1. GeSi5 in P3m1: DFT-PBEsol volume of the unit cell (Z = 1) 123.3 Å³
2. B3 Nb1 O7 in Cmm2, no. 35: DFT-r2SCAN volume of the unit cell (Z = 4) 392.5 Å³
3. As1 Hg1 I1 Zn1 in P3m1, no. 156: r²SCAN+D3(BJ) volume of the unit cell (Z = 1) 116.4 Å³
4. Cl8 Ge1 Mn3 in R-3m, no. 166: r²SCAN+U+rVV10 volume of the unit cell (hexagonal axes) 847.1 Å³, number of formula units Z 3
5. Pd2 Ti1 Zn3 in P4mm, no. 99: MACE-MPA-0 (machine-learned potential) volume of the unit cell 89.78 Å³, number of formula units Z 1
6. I1 N3 Rb2 in P4/mbm, no. 127: r²SCAN+rVV10 volume of the unit cell (12 atoms) 306.4 Å³, volume per atom 25.53 Å³
7. Ga1 Ni3 O8 Zn2 in R3m, no. 160: DFT-r2SCAN volume of the unit cell (hexagonal axes) 415.4 Å³, number of formula units Z 3, volume per atom 9.890 Å³
8. B2 N5 Nb11 in Pmn21, no. 31: DFT-PBEsol volume of the unit cell 451.1 Å³, number of atoms in the cell 36
9. Ag2 Se2 Sr1 in R-3m, no. 166: DFT-PBEsol volume of the unit cell (hexagonal axes, Z = 3) 344.5 Å³
10. C1 Ge3 Pb4 in Amm2, no. 38: PET-OMAD-S (machine-learned potential) volume of the unit cell 482.1 Å³, number of atoms in the cell 16, volume per atom 30.13 Å³
11. Cd1 S2 Zn1 in P3m1, no. 156: Stillinger-Weber (force field) volume of the unit cell (4 atoms) 88.61 Å³
12. C14 Laves phase ZrRu2: PET-OMat-S (machine-learned potential) volume of the unit cell (12 atoms) 198.7 Å³
13. CsH2PO4 in P21: DFT-r2SCAN volume of the unit cell 234.8 Å³, number of formula units Z 2
14. rutile HfO2: vdW-DF2 volume of the unit cell (Z = 2) 79.68 Å³
15. Co2FeAl in Fm-3m: DFT-PBEsol volume of the unit cell (16 atoms) 177.8 Å³, volume per atom 11.12 Å³
16. orthorhombic WTe2: PBE+D3(BJ) volume of the unit cell 297.6 Å³, number of atoms in the cell 12
17. Ag1 Lu1 Si1 in P-62m, no. 189: DFT-r2SCAN volume of the unit cell 170.3 Å³, number of atoms in the cell 9
18. Ag1 Al2 Cu1 S4 in I-42m, no. 121: DFT-HSE06 volume of the unit cell 319.0 Å³, number of formula units Z 2
19. Mg1 O6 V2 in C2/m, no. 12: DFT-PBEsol volume of the unit cell (Z = 2) 237.0 Å³
20. Ca1 O3 Ra2 in P-3m1, no. 164: DFT-r2SCAN volume of the unit cell 119.9 Å³, number of atoms in the cell 6
21. Li2ICl in Fd-3m: r²SCAN+rVV10 volume of the unit cell (64 atoms) 1381 Å³
22. F6 Mg1 Ti1 in R-3, no. 148: DFT-r2SCAN volume of the unit cell (hexagonal axes, Z = 3) 316.3 Å³
23. Sc6Zn2CO in Fm-3m: DFT-PBEsol volume of the unit cell (Z = 4) 674.3 Å³, volume per atom 16.86 Å³
24. In6 N4 Ni13 Pd4 Pt1 in P4/mmm, no. 123: DFT-r2SCAN volume of the unit cell (28 atoms) 350.8 Å³
25. SrAs in P63/mmc: r²SCAN+rVV10 volume of the unit cell (8 atoms) 244.2 Å³
26. O5 P1 Sb1 in P4/nmm, no. 129: SevenNet-0 (machine-learned potential) volume of the unit cell (Z = 2) 166.5 Å³
27. C4 O5 Zr1 in P4/m, no. 83: DFT-r2SCAN volume of the unit cell 148.5 Å³, number of atoms in the cell 10
28. K7 Pd4 Rb1 S4 Se4 in P1, no. 1: DFT-r2SCAN volume of the unit cell 519.6 Å³, number of atoms in the cell 20
29. Hf5 Mg3 N3 Zr1 in Cm, no. 8: DFT-r2SCAN volume of the unit cell (24 atoms) 415.5 Å³
30. B20 CoSi in P213, no. 198: DFT-PBE volume of the unit cell 86.84 Å³, number of atoms in the cell 8
31. Cs2 Pb1 Sn1 in C2/c, no. 15: DFT-r2SCAN volume of the unit cell 1609 Å³, number of formula units Z 8, volume per atom 50.27 Å³
32. Pt1 Rh1 V2 in P4/mmm, no. 123: MACE-MPA-0 (machine-learned potential) volume of the unit cell (4 atoms) 55.91 Å³, volume per atom 13.98 Å³